Bi$_{2}$SiTe$_{4}$ [R-3m, no. 166] by r²SCAN+rVV10 -> ρ 7.13 g cm⁻³, formation energy ΔE$_{cp}$ relative to the most competing phases 130 meV per atom, energy of cohesion 2.95 eV/atom
double perovskite barium nickel tungstate by r²SCAN+U -> site magnetic moment (max.) 1.73 Bohr magnetons, net magnetization 0.00 T, energetic preference for ferromagnetism over the lowest-lying alternative ordering -12 meV per magnetic atom [lab value: ordered moment = 2.3 μB (perovskite, for Ni, neutron diffraction)]
SnAs2Te4 [R-3m] by r²SCAN+rVV10 -> V/N 29.2 Å^3/atom
Pb$_{2}$NaRbSe$_{3}$ [P1, no. 1] by r²SCAN+rVV10 -> ρ 5.77 g cm⁻³, formation energy ΔE$_{cp}$ relative to the most competing phases 59 meV per atom, energy of cohesion 3.21 eV/atom
Cd$_{2}$Hg$_{2}$LaCs [P-6m2, no. 187] by r²SCAN -> magnetic moment per atom 0.00 μB/atom
In2O [Pn-3m] by r²SCAN -> softest optical mode frequency at q = 0 (negative if unstable) -85.74 cm⁻¹
Hf$_{2}$CuSe$_{4}$Br [P-3m1, no. 164] by a calculation of effective masses (r²SCAN on HSE06+D3's structure, without spin-orbit coupling) -> largest principal effective mass of holes 9.67 mₑ, vertical energy spacing from the valence band edge to the next band below 0.07 eV, minimum interband spacing to the next-higher band over near-edge electron states 0.04 eV, smallest separation ΔE$_{min}$ to the next band for near-edge hole states 0.00 eV
MnBaS$_{4}$ [I-42d, no. 122] by r²SCAN -> V/N 27.1 Å^3/atom
wurtzite cadmium(II) selenide [P6$_{3}$mc, no. 186] by r²SCAN, of the electrons alone, at long wavelengths -> Δn 0.017, refractive index n 2.522 [lab value: size of the birefringence = 0.0195 (single crystal, at 2600 nm), refractive index = 2.5 (infrared transparency range)]
SnCd$_{2}$Yb [P4/mmm, no. 123] by BEEF-vdW -> magnetic moment per atom 0.00 μB/atom
palladium monoselenide (PdSe) [P6$_{3}$/mmc, no. 194] by GGA-PBEsol -> in-plane ρλ product 16.50 10⁻¹⁶ Ω m², ρλ figure of merit for c-axis transport 8.130 10⁻¹⁶ Ω m²
VNbBaO$_{6}$ [Pc, no. 7] by r²SCAN -> ρ 5.21 g cm⁻³, formation energy ΔE$_{cp}$ relative to the most competing phases 33 meV per atom, energy of cohesion 6.31 eV/atom